## orthorhombic Ni14IrPt (Amm2, No. 38)
r2SCAN results
plasma frequency: 4.70 eV
rms Fermi velocity: 2.99 ×10⁵ m/s
resistivity times mean free path: 8.54 ×10⁻¹⁶ Ω m²
lowest plasma frequency: 3.94 eV
highest plasma frequency: 5.36 eV
resistivity times mean free path along best axis: 6.63 ×10⁻¹⁶ Ω m²

## hexagonal V4ZnAlC2 (P-6m2, No. 187), +1% strain applied along the [1-100] axis
HISS results
density of states within about 0.2 eV of the Fermi level: 0.458 states/eV per atom
energy relative to the unstrained cell: 1.123 meV/atom
uniaxial stress, positive in tension: 2.840 GPa

## orthorhombic Sc6MgNi5 (Cmmm, No. 65)
r2SCAN results
permittivity at 633 nm (ε1): 0.86
permittivity at 633 nm (ε2): 8.0

## BaLaMg10 (Pmmm)
r2SCAN results
colour CIELAB (L*): 85
colour CIELAB (a*): 1
colour CIELAB (b*): -2
colour CIELAB (C*): 2